Calculated properties

FeAlO₄H₂ (space group Pmn2₁)
functional: r2SCAN+rVV10
conventional cell volume: 136.0 Å³
number of formula units Z: 2

Dy3Sc2S7 (space group C2/m)
functional: DFT (r2SCAN)
conventional cell volume: 507.6 Å³
number of atoms in the cell: 24
volume per atom: 21.15 Å³

SnLa₄AsTe₂ (space group P2/m)
functional: MACE-MPA-0 (machine-learned potential)
conventional cell volume (8 atoms): 268.9 Å³
volume per atom: 33.61 Å³

perovskite ZrLaO₂N
functional: DFT (r2SCAN)
conventional cell volume: 281.6 Å³
number of formula units Z: 4
volume per atom: 14.08 Å³